Within HSE06, HfAuIn [F-43m, cubic] is found to have a calculated VBM–CBM gap of 0.59 eV. Within HSE06, K3SnF7 [Cm, monoclinic] is found to have a calculated VBM–CBM gap of 6.60 eV. In4TiO4 [I-4, tetragonal] was studied in HSE06, where its calculated VBM–CBM gap equals 0.00 eV. SmBi3O6 [R3, rhombohedral] was studied in HSE06 (remark: 4f levels left out), where its calculated VBM–CBM gap equals 3.34 eV. ordered NbSe0.75S1.25 [Cm, monoclinic] (Cm site ordering, fraction of unlike pairs = 50%) was studied in OFR2, where its calculated VBM–CBM gap equals 0.00 eV. Sr(IO3)2·H2O [C2/c, monoclinic] was studied in HSE06, where its calculated VBM–CBM gap equals 5.06 eV. Within HSE06, BaMg2CrN4 [Pmn21] is found to have a calculated VBM–CBM gap of 2.60 eV. Within WC, NbWTiC3 [P3m1, trigonal] is found to have a calculated VBM–CBM gap of 0.00 eV. Ba2InBiO [P21/m] was studied in HSE06, where its calculated VBM–CBM gap equals 0.42 eV. Within PBEsol, CuVO3 [Im-3] (-0.8% biaxial strain in the (111) plane) is found to have a calculated VBM–CBM gap of 0.00 eV. Within HSE06, Na2Li2TiS4 [I-42m, tetragonal] is found to have a calculated VBM–CBM gap of 3.74 eV. CdC10N2H8Br2 [Cmmm] was studied in HSE06, where its calculated VBM–CBM gap equals 3.04 eV.